* RbK4LiAs2 (R-3m): GGA-PBEsol unit cell volume (hexagonal axes) 777.1 Å³, number of formula units Z 3